DFT (r2SCAN) run on Nb4CuSi (space group P4/mcc) finished: T_c (μ* = 0.10) = 5.8 K, T_c (μ* = 0.16) = 2.9 K
DFT-PBEsol run on Pb2HfO4 (space group I4/mmm) finished: volume = 15.2 A^3/atom
hybrid DFT (HSE06) run on K2ZrI6 (space group R-3) finished: computed minimum vertical gap between the valence and conduction bands = 2.73 eV, computed band gap with SOC = 2.41 eV, computed minimum direct band gap with spin-orbit coupling = 2.41 eV
DFT-PBEsol run on ZnSi2O5 (space group C2/c) finished: CBM effective mass = 0.40 m₀
DFT (r2SCAN) run on Sr2SiO3Cl2 (space group I4/m) finished: convex hull distance ΔE_hull = 0.0 meV/atom, energy of cohesion = 5.55 eV per atom, crystallographic density D_x = 3.58 g cm⁻³
hybrid DFT (HSE06) run on hafnium-oxygen glass (33.3 at.% Hf and 66.7 at.% O), Nb_{Hf}, mean value for the sites sampled (remark: this method missed its lab check; a learned potential made the glass) finished: vertical defect level above E_v, charge state -1 to 0 = 3.43 eV, E_CBM − ε_vert(-1→0) = 2.19 eV
r2SCAN+rVV10 with HSE06 band edges run on cubic GaN (100) on a ZnSe2 (100) substrate finished: hole barrier from GaN into ZnSe2 = -2.59 eV, electron barrier from ZnSe2 into GaN = -1.24 eV
hybrid DFT (HSE06) run on Na3OsO4(OH)2 (space group P21/m) finished: computed minimum vertical gap between the valence and conduction bands = 2.23 eV